| compound | symmetry | theory | result |
|---|---|---|---|
| Hf5AlPb2 | I4/mcm | r2SCAN | energy above the convex hull 0.0 meV/atom; cohesive energy 5.39 eV/atom; electronic DOS g(EF) 0.78 per eV per atom; Sommerfeld constant without mass enhancement 14.64 mJ/(mol K²); crystallographic density Dx 12.87 g/cm^3; DFT+SOC formation energy -0.273 eV/atom |
| SrNiGaGe2 | I-4m2 | r2SCAN | energy above the convex hull 95 meV/atom; cohesive energy 3.83 eV/atom; electronic DOS g(EF) 0.31 per eV per atom; Sommerfeld constant without mass enhancement 3.65 mJ/(mol K²); crystallographic density Dx 6.37 g/cm^3 |
| Y3CoC4 | P-1 | r2SCAN | energy above the convex hull 93 meV/atom; cohesive energy 6.28 eV/atom; electronic DOS g(EF) 0.25 per eV per atom; Sommerfeld constant without mass enhancement 4.72 mJ/(mol K²); crystallographic density Dx 5.37 g/cm^3 |
| CuAmBr6 | C2/m | r2SCAN+U+rVV10 | energy above the convex hull 99 meV/atom; electronic DOS g(EF) 0.18 per eV per atom; Sommerfeld constant without mass enhancement 3.44 mJ/(mol K²); crystallographic density Dx 5.42 g/cm^3; DFT+SOC formation energy -1.023 eV/atom |